Computed values

Compound, Space group, System, Method, Remark, Result, expt.
NaSi₅BO₁₂, "P2₁, no. 4", -, r²SCAN+rVV10, -, lowest optical phonon frequency ω_opt(Γ) 26 cm⁻¹; maximum phonon frequency ω_max at Γ (with NAC) 1224 cm⁻¹, -
InGa₄AlP₆, "Cm, no. 8", +1% biaxial strain in the (100) plane, HSE06@PBE, -, calculated Eg (direct) 2.114 eV, -
Sn3SiO8, Cmmm, at 10 GPa, HSE06 hybrid DFT, -, calculated Eg 3.37 eV, -
K₄Te₃, "R3̄m, no. 166", -, r²SCAN+rVV10, -, E_form -1.07 eV atom⁻¹, -
RuCuAl₂, "P4/mmm, no. 123", -, DFT (PBE), -, cell volume per atom 13.5 Å³/atom, -
CrAu₂, "P6/mmm, no. 191", -, DFT (PBE), -, D_calc 14.18 g/cc; energy above the convex hull of competing phases 126 meV/atom; cohesive energy (E_coh) 3.28 eV atom⁻¹; Fermi-level density of states 0.35 per eV per atom, -
RbTl₃Br₄, "Pm3̄m, no. 221", -, HSE06 hybrid DFT, -, calculated Eg 2.79 eV, -
WRu₂Ag, "Fm3̄m, no. 225", -, PET-MAD-S 1.6 (machine-learned potential), without LO-TO splitting, highest phonon wavenumber at q = 0 (without LO–TO splitting) 215 cm⁻¹, -
Rb2KAlF6, I-4, -, HSE06 hybrid DFT, -, calculated min. direct gap 8.45 eV; D_calc 3.38 g/cc; energy above the convex hull of competing phases 33 meV/atom, "Rb2KAlF6 (elpasolite, Fm-3m): density = 3.554 g/cm³ (single crystal, 293 K, X-ray density, single-crystal X-ray diffraction)"
defect pyrochlore sodium metatantalate, -, -, r2SCAN meta-GGA, -, net spin moment 0.00 μ_B/atom, -
lithium zirconium oxide (Li₂ZrO₃), "C2/m, no. 12", -, r2SCAN meta-GGA, -, net spin moment 0.00 μ_B/atom, -
Al₃As₂Sb, "P3m1, no. 156", -1% biaxial strain in the (0001) plane, r2SCAN meta-GGA, -, lowest q = 0 optical phonon frequency ν_opt (minus sign if imaginary) 39.28 cm⁻¹, -
Hf₃NbFe₈, "P3m1, no. 156", no spin, DFT (PBE), -, density of electronic states g(E) within roughly 0.4 eV on either side of the Fermi level 1.500 states/eV per atom, -
BiSiO₂N, "P4mm, no. 99", -, r2SCAN meta-GGA, -, E_form -1.27 eV atom⁻¹, -
TlGa3Ge4Te4, Cm, "sheet, 2 layers", revPBE+D3(BJ), doubtful, valence band maximum below the vacuum level 4.39 eV, -
Sr₂Be₃O₅, "P6̄, no. 174", no spin, r2SCAN meta-GGA, -, bulk modulus K 118 GPa, -
EuB₂O₃F₂, "P2₁, no. 4", -, r2SCAN meta-GGA, -, calculated min. direct gap 1.41 eV, -
Sr₂CoMnO₅, "Ima2, no. 46", -, r²SCAN+U, -, E_form -2.37 eV atom⁻¹, -
Bi₂Si₂O₇, "P1̄, no. 2", -, HSE06 hybrid DFT, -, calculated Eg 4.85 eV, -
half-Heusler LuPtSb, -, -, r²SCAN+rVV10, -, cell volume per atom 22.5 Å³/atom, -
ReMn₃H₂, "P3̄m1, no. 164", no spin, DFT (PBE), -, D_calc 11.51 g/cc; cohesive energy (E_coh) 4.02 eV atom⁻¹; Fermi-level density of states 0.76 per eV per atom, -
fluorite-type lanthanum dihydride, "Fm3̄m, no. 225", +0.5% biaxial strain in the (001) plane, PET-MAD-S 1.6 (machine-learned potential), -, strain energy per atom 0.180 meV/atom; direction-averaged in-plane stress σip (positive for tension) 0.422 GPa, -
In₅GaSe₆, "Cm, no. 8", "2D form, 2 layers", r²SCAN+D3(BJ), doubtful, valence band maximum below the vacuum level 5.79 eV, -
Ba₂Al₂GeSi, "Pmm2, no. 25", -, r2SCAN meta-GGA, -, cell volume per atom 28.2 Å³/atom, -
CoBeB, "Pmn2₁, no. 31", -, DFT (PBEsol), -, calculated Eg 0.00 eV, -
ScTcSi, Pnma, -, r2SCAN meta-GGA, -, net spin moment 0.00 μ_B/atom, -
antifluorite dipotassium selenide, -, -, PBE0@PBE, -, calculated Eg (direct) 4.098 eV, -
KInS₂, "I4̄2d, no. 122", -, r2SCAN meta-GGA, -, D_calc 3.13 g/cc; energy above the convex hull of competing phases 35 meV/atom; cohesive energy (E_coh) 3.42 eV atom⁻¹, -
InGaS₂, -, "2D form, two layers, turned 180°, S over In", BLYP+D3, doubtful, valence band maximum below the vacuum level 5.98 eV, -
TbInTa₂O₈, "P2, no. 3", -, r2SCAN meta-GGA, -, modulus of rigidity 53.6 GPa; modulus of elasticity 144 GPa, -
BaCa₄Te₅, "P6₃/mmc, no. 194", -, r²SCAN+rVV10, -, cell volume per atom 34.1 Å³/atom, -
Tl₂CuRhBr₆, "R3̄, no. 148", -, r²SCAN+rVV10, -, D_calc 6.71 g/cc; energy above the convex hull of competing phases 40 meV/atom; cohesive energy (E_coh) 2.98 eV atom⁻¹, -